Simulation summary

Compound & Space group & Theory & Result \\
\hline
Ni1 Y2 Zn1 & Fm-3m, no. 225 & SevenNet-l3i5 (machine-learned potential) & unit cell volume 337.7 Å³; number of atoms in the cell 16 \\
Rh1 Ru1 S3 & R32, no. 155 & PBE & conventional cell volume (hexagonal axes) 494.1 Å³; number of atoms in the cell 30 \\
Au2 Ba1 Bi2 & P2$_{1}$/m, no. 11 & r2SCAN & unit cell volume 289.2 Å³; number of formula units Z 2 \\
B6 Sc1 Ti2 & P6/mmm, no. 191 & r2SCAN & volume of the conventional unit cell 80.91 Å³; number of atoms in the cell 9 \\
Br2 Cl4 Cs1 Mn1 Tl1 & I-4m2, no. 119 & PBEsol & cell volume (18 atoms) 497.0 Å³; volume per atom 27.61 Å³ \\
MgTiN2 & I41/amd & r2SCAN & volume of the unit cell 154.6 Å³; number of atoms in the cell 16; volume per atom 9.660 Å³ \\
Cl2 Pd1 & Cccm, no. 66 & r2SCAN+rVV10 & conventional cell volume 790.6 Å³; number of atoms in the cell 36 \\
K3 Na1 Se1 Sn2 & Fd-3m, no. 227 & r2SCAN+rVV10 & cell volume V 4198 Å³; number of formula units Z 16 \\
As2 B2 Hf8 Te5 & R-3m, no. 166 & r2SCAN+rVV10 & volume of the unit cell (hexagonal axes, Z = 3) 1089 Å³ \\
Ba4 Ga6 O12 S1 & I-43m, no. 217 & r2SCAN & unit cell volume (Z = 2) 925.7 Å³ \\
Br5 Cl2 Cs3 Pu2 & I4/mmm, no. 139 & r2SCAN+rVV10 & conventional cell volume 970.6 Å³; number of formula units Z 2; volume per atom 40.44 Å³ \\
Mo1 S1 Se1 & Cm, no. 8 & PBE+D3(BJ) & volume of the unit cell 444.3 Å³; number of atoms in the cell 24 \\
ordered Ba$_{0.5}$Sr$_{0.5}$H$_{2}$ & P4/mmm, no. 123 & PET-MAD-S 1.6 (machine-learned potential) & unit cell volume 111.6 Å³; number of atoms in the cell 6 \\
Ge1 O2 Si1 Sr6 & Imm2, no. 44 & MACE-MPA-0+D3(BJ) (machine-learned potential) & unit cell volume 496.3 Å³; number of formula units Z 2 \\
NbW5 & C2/m & PET-OMAD-S (machine-learned potential) & volume of the unit cell 191.8 Å³; number of formula units Z 2 \\
ordered CdS$_{0.5}$Se$_{0.25}$Te$_{0.25}$ & Cm, no. 8 & PBEsol & cell volume V (16 atoms) 445.3 Å³ \\